r2SCAN+rVV10 predicts that ZnIn2SnO6 in R3 has a total magnetic moment per formula unit of 0.00 μB.

DFT (r2SCAN) gives Pb4NbFe6O16 in C2 a total spin moment per formula unit of 0.05 μB.

r2SCAN+rVV10 gives Sr3GeN in Pm-3m a magnetic moment of 0.56 μB/formula unit.

DFT (r2SCAN) predicts that GdNiAl in P-62m (remark: the magnetic order is undecided) has a net magnetic moment of 7.35 μB/formula unit.

DFT (r2SCAN) predicts that Fe4Nb4Si7 in I4/mmm has a magnetic moment per formula unit of 0.00 μB.

DFT (r2SCAN) predicts that Cu6ScSi2 in P-3m1 has a net moment per formula unit of 0.00 μB.

DFT (r2SCAN) predicts that CrYTeO6 in P-31c has a net magnetic moment of 0.00 μB per formula unit.

DFT (r2SCAN) gives Mo6Se7 in R3 a net moment of 0.00 μB/formula unit.

DFT (r2SCAN) gives InCdAcO4 in Pca21 a total magnetic moment of 0.00 μB/formula unit.

r2SCAN+rVV10 gives YCa3Sb3 in C2 a total spin moment of 0.00 μB per formula unit.

r2SCAN+rVV10 predicts that GdGe15Te31I in P1 (remark: the magnetic order is undecided) has a total spin moment per formula unit of 7.00 μB.

DFT (r2SCAN) predicts that alpha'-Sr2SiO4 in Pnma has a magnetic moment of 0.00 μB per formula unit.

DFT (r2SCAN) predicts that InTiZr2O in P4/mmm has a magnetic moment of 1.04 μB per formula unit.

hybrid DFT (HSE06) predicts that La2GaNiO6 in R-3 (remark: another spin order may be lower) has a net magnetic moment of 1.0 μB/formula unit.

DFT (r2SCAN) gives SnPtRh2 in R-3m a magnetic moment of 0.00 μB per formula unit.

DFT (r2SCAN) predicts that Mo4Nb3Li3B20 in P2/m has a magnetic moment of 0.00 μB per formula unit.

r2SCAN+rVV10 gives CaSb2 in P21/m a net moment of 0.00 μB/formula unit.

DFT (r2SCAN) gives Ce3LiS4 in Pm-3m a net magnetic moment of 0.00 μB per formula unit.

DFT (r2SCAN) predicts that Mn3Rh in C2221 has a total magnetic moment per formula unit of 0.00 μB.

DFT (r2SCAN) gives MnCoIr2 in P4/mmm a total magnetic moment per formula unit of 0.00 μB.

DFT (PBEsol) gives AuBiTe2 in R3m a magnetic moment of 0.00 μB/formula unit.

DFT (r2SCAN) gives Pt6Zr3ScY6 in P312 (remark: the magnetic order is undecided) a net magnetic moment of 0.00 μB/formula unit.

r2SCAN+rVV10 gives TlAlS2O8 in R-3m a total magnetic moment of 0.00 μB per formula unit.

DFT (r2SCAN) predicts that TcK2OF4 in P4/mmm has a magnetic moment per formula unit of 3.00 μB.

r2SCAN+U predicts that RuMn7O16 in Cmmm (remark: the magnetic order is undecided) has a total spin moment of 1.00 μB/formula unit.

DFT (r2SCAN) predicts that BiAgCu5Ca6P5 in P-62m has a net magnetic moment of 0.00 μB per formula unit.

DFT (r2SCAN) predicts that BaNi9P5 in P63/mmc has a total magnetic moment of 0.00 μB per formula unit.

hybrid DFT (HSE06) predicts that Sr3Fe2O5Br2 in I4/mmm (remark: not the ground state) has a total spin moment per formula unit of 10.00 μB.

DFT (PBEsol) gives OsKF6 in R-3 (remark: other calculations of this phase find no net moment) a net moment per formula unit of 3.00 μB.

DFT (r2SCAN) gives V7Gd8O24 in P-1 (remark: the magnetic order is undecided) a magnetic moment per formula unit of 47.00 μB.

DFT (r2SCAN) gives Al4Si2C5 in R-3m a net moment per formula unit of 0.00 μB.

r2SCAN+U+rVV10 gives RbAg2MnCl8 in P-1 a total spin moment of 0.00 μB/formula unit.